First-principles data

r2SCAN+rVV10 run on PuCe2Cs2Se6 in C2/m, #12 finished: total magnetic moment per atom = 0.00 μ_B/atom
r²SCAN run on Au2La2Ge3 in Cmcm, #63 finished: computed energy band gap = 0.00 eV
revPBE+D3 run on perovskite lanthanum indium oxide finished: computed energy band gap = 2.91 eV
HSE run on Al2PbS4 in Cccm, #66 finished: high-frequency dielectric constant = 5.79, refractive index = 2.41, n_max − n_min = 0.135, reflectivity below the band gap = 0.170, electronic polarizability = 24.0 Å³ per formula unit